Simulation summary

We ran DFT (r2SCAN) on LaAg2InF8 (space group P2/m, no. 10) (remark: has imaginary modes) and found that its high-frequency dielectric constant is 2.68, its refractive index n is 1.64, its n_max − n_min is 0.008, its below-gap reflectance is 0.058, its optical polarizability is 15.1 Å³ per formula unit and its maximum polar-mode LO frequency ω_LO is 434 cm-1.

We ran HSEsol+SOC on Nb2Mo (space group Cmcm, no. 63) and found that its cell volume per atom is 17 Å^3/atom.

We ran DFT (r2SCAN) on Sc4AuSnO (space group Cmcm) and found that its ε_1 at 633 nm is 1.9 and its optical dielectric constant (imaginary part, 633 nm) is 18.

We ran hybrid DFT (HSE06) on Br(Se) in As2Se3 (space group P-1, no. 2) (2i Wyckoff site with reduced coordinates (0.32, 0.78, 0.89)) and found that its transition level ε(+1/0) measured from the VBM is 0.87 eV, its transition level ε(+1/0) measured down from the CBM is 1.03 eV, its transition level ε(0/-1) measured from the VBM is 1.23 eV and its transition level ε(0/-1) measured down from the CBM is 0.67 eV.

When rhombohedral BN is calculated with r2SCAN+rVV10, the density-of-states mass of conduction electrons is 1.6 m0, the effective conduction band density of states (300 K) is 5e+19 per cm³, the valence-band hole effective mass is 0.94 m0, the m_dh* is 6.0 m0 and the effective density of states at the valence band edge at 300 K is 3.7e+20 per cm³.

When BaCoS2 (space group P-1) is calculated with DFT (r2SCAN), the C11 is 78.2 GPa, the C12 is 29.7 GPa, the C13 is 61.9 GPa, the C22 is 107 GPa, the C23 is 15.1 GPa and the C33 is 85.4 GPa.

When HfNb2O7 (space group Pa-3, no. 205) (at 2 GPa) is calculated with DFT (r2SCAN), the wavenumber of the lowest-lying optical phonon at the Brillouin zone centre (negative if imaginary) is 33.63 cm-1, the average ε_∞ is 3.337, the orientationally averaged refractive index in the long-wavelength limit is 1.827 and the double refraction (n_e − n_o) is 0.000.

When C40H24N6O8Zn2 (space group P-1, no. 2) is calculated with r2SCAN+rVV10, the nitrogen 2p occupation number per atom is 3.6, the normalized first moment of the occupied N 2p projected density of states about the VBM is -3.60 eV, the hydrogen 1s occupation number per atom is 0.7, the normalized first moment of the occupied H 1s projected density of states about the VBM is -5.61 eV, the zinc 3d occupation number per atom is 9.9 and the normalized first moment of the occupied Zn 3d projected density of states about the VBM is -4.56 eV.

When V6W (space group R-3, no. 148) (lattice parameters set to Ta6W values) is calculated with DFT-PBEsol, the electronic DOS in a window of about ±0.2 eV centered on the Fermi energy is 2.073 states/eV per atom.

We ran DFT (r2SCAN) on BiO2 (space group C2/c, no. 15) and found that its orientationally averaged static dielectric constant ε(0) is 26.1, its average polar optical phonon (POP) energy is 50 meV and its average phonon energy is 37 meV.

We ran DFT (r2SCAN) on Y2Pt4InSn3 (space group P-4m2, no. 115) and found that its mass density is 10.9 g/cm³.

We ran r2SCAN+D3(BJ) on AlPSe3 (space group C2/m, no. 12) and found that its bulk modulus is 22 GPa.

When Sn-119 Moessbauer spectrometry of TmPdSn (space group P-62m, no. 189) is calculated with DFT (r2SCAN), the isomer shift at Sn nuclei (CaSnO3 or SnO2 standard) is 1.67 mm/s, the quadrupole splitting (QS) at the Sn site is -0.78 mm/s, the electric field gradient V_zz at Sn is 8.78 ×10²¹ V/m² and the EFG asymmetry (Sn) is 0.70.

When Li2Mn(SO4)2·2H2O (space group P21/c) is calculated with r2SCAN+U+rVV10, the magnetization M is 0.0 μ_B/atom.

When Ti3BBi (space group P6_3/mmc, no. 194) is calculated with DFT (r2SCAN), the average Bader volume of Ti is 12.0 Å^3, the average Bader volume of B is 13.7 Å^3 and the average Bader volume of Bi is 31.3 Å^3.

We ran DFT (r2SCAN) on ordered SrGe0.75Si0.25 (space group Pmm2, no. 25) and found that its cell volume per atom is 29 Å^3/atom.

We ran r2SCAN+U+rVV10 on Fr2MoBr6 (space group Fm-3m, no. 225) and found that its saturation magnetization is 0.074 T.

When ScRuRhGe (space group F-43m, no. 216) is calculated with DFT (r2SCAN), the average Sc Bader charge is 1.51 e, the average Ru Bader charge is -0.73 e, the average Rh Bader charge is -0.84 e and the average Ge Bader charge is 0.06 e.

When La3AuGe (space group P-1, no. 2) is calculated with DFT (r2SCAN), the Fermi-level density of states is 0.71 per eV per atom.

We ran r2SCAN+rVV10 on AuScTe2 (space group P2_1/c, no. 14) and found that its C11 is 36.9 GPa, its C12 is 9.3 GPa, its C13 is 25.0 GPa, its C22 is 60.9 GPa, its C23 is 11.8 GPa and its C33 is 72.9 GPa.

We ran r2SCAN with HSE06's shift on amorphous Zr-doped Ta2O5 (22 cation % Zr) (remark: a learned potential made the glass) and found that its calculated Tauc band gap is 4.648 eV and its index of refraction at 633 nm is 2.130.

We ran r2SCAN+rVV10 on In(001) [I4/mmm]/RbI(100) [Fm-3m] and found that its minimum interfacial distance is 3.39 Å and its interface dipole Δ is 0.595 eV.

When BaScO(AsO4) (space group C2/c, no. 15) is calculated with DFT (r2SCAN), the electron mass in a direction 17° away from the perpendicular to the b–c plane is 0.47 m0, the conduction-band effective mass along b is 0.53 m0 and the electron effective mass m_e* at 17° from c is 0.71 m0.

When ZnPt3O6 (space group Cmmm, no. 65) is calculated with r2SCAN+rVV10, the r2SCAN-BTE phonon thermal conductivity at 300 K, maximised over all directions is 31.38 W/m-K and the isotope effect P = κ_pure/κ_nat − 1 on the lattice thermal conductivity at 300 K in vdW-corrected r2SCAN is 1.69 %.